Computed values

Within r²SCAN, TiRuGe (space group Ima2) is found to have a per-atom electron population of the occupied Ge(4p) states of 3.0 and a centroid of the occupied Ge 4p PDOS (E$_F$ = 0) of -3.84 eV.